First-principles data

compound; space group; case; method; remark; result
rhombohedral Ba8As4Br3Cl; #166; neutral Vac_As center, 3a site (0, 0, 0), As-rich conditions; r2SCAN+rVV10; -; E_f 3.65 eV
double perovskite Cs2NaInF6; -; -; r2SCAN meta-GGA; -; static relative permittivity 6.5
rhombohedral Mn3Co2; #166; -; r2SCAN meta-GGA; -; atomic volume 12.3 Å^3/atom
SbO2; Pnna; electrons; r2SCAN + SOC; -; "absolute Seebeck coefficient S(T = 300 K) at doping level N = 1e+18 cm⁻³ -528 μV/K; absolute Seebeck coefficient S(T = 300 K) at doping level N = 1e+19 cm⁻³ -331 μV/K; absolute Seebeck coefficient S(T = 300 K) at doping level N = 1e+20 cm⁻³ -146 μV/K; absolute Seebeck coefficient S(T = 300 K) at doping level N = 1e+21 cm⁻³ -34 μV/K"
monoclinic BiGeTe3; #12; -; r2SCAN+rVV10; -; "rms atomic displacement of bismuth per Cartesian direction at 0 K 0.039 Å; rms atomic displacement of germanium per Cartesian direction at 0 K 0.054 Å; rms atomic displacement of tellurium per Cartesian direction at 0 K 0.043 Å"
EuCrF5; P21/c; -; r2SCAN+U; -; "on-site magnetic moment m_Eu 6.46 μB; on-site magnetic moment m_Cr 2.65 μB"
SrRh2As2; P4/nmm; -; r2SCAN meta-GGA; -; "real dielectric function ε1(633 nm) -3.6; optical dielectric constant (imaginary part, 633 nm) 11"
KTaMoO6; Cc; gap: HSE06, wavelength: 589, thickness: 500; r2SCAN with independent particles and HSE06's gap, at 589 nm; -; "refractive index at 589 nm (for photon energies below the direct gap) 2.05; birefringence at 589 nm (if below the direct band gap) 0.048"
ZrSSe/MoxW1−xSe2 (x = 0.5) van der Waals heterostructure; -; -; r2SCAN+rVV10 with HSE06 band edges; this method failed a lab check: barrier for holes; valence band offset ΔEv (positive if lower in ZrSSe) 0.831 eV
monoclinic Rb3K2InBr6; #12; -; r2SCAN+rVV10; -; "Bader volume averaged over Rb sites 29.3 Å³; Bader volume averaged over K sites 22.3 Å³; Bader volume averaged over In sites 32.9 Å³; Bader volume averaged over Br sites 47.1 Å³"
Sr2Au2Bi; P4/mbm; -; r2SCAN meta-GGA; -; atomic volume 28.7 Å^3/atom
cubic CsRbMnF6; #216; -; r2SCAN+U; -; "Mn–F nearest-neighbor distance 1.81 Å; Cs–F nearest-neighbor distance 3.11 Å; Rb–F nearest-neighbor distance 3.11 Å"
tetragonal Ga2AlN3; #119; -2.25% (110) biaxial strain; mBEEF; -; "energy relative to the unstrained structure 11.99 meV atom⁻¹; mean in-plane stress (negative in compression) -7.507 GPa"
hexagonal MgPdGa; #187; -; DFT (PBEsol); -; bulk modulus B 100 GPa
tetragonal In2SnSe; #122; -; HSE06+D3; -; net magnetic moment μ 0.00 μB per atom
tetragonal Ca2AgAl7; #115; -; r2SCAN meta-GGA; -; "unscreened intraband plasma energy 4.18 eV; lowest principal unscreened plasma frequency 1.64 eV; position of the lowest plasmon resonance 13.26 eV; solar-weighted absorptance of an optically thick sample 39 %; visible light transmission (VLT) through a 10 nm film 14 %; width of the hyperbolic frequency range 0.19 eV"